Simulation summary

Compound & Symmetry & Method & Remark & Result \\
\hline
Y3Ti5CdSi6 & P31m & PBEsol & another spin order may be lower & magnetic moment 3.83 μB/formula unit \\
NiMnH$_4$ & Cmmm & vdW-DF-C09 & another spin order may be lower & total magnetic moment 3.30 μB per formula unit \\
InBi$_3$S$_6$ & R3m & HSE06+D3 & - & total spin moment 0.00 μB per formula unit \\
Cu$_6$Pt$_3$NiCo$_2$ & C2/m & PBEsol & another spin order may be lower & total spin moment 3.62 μB per formula unit \\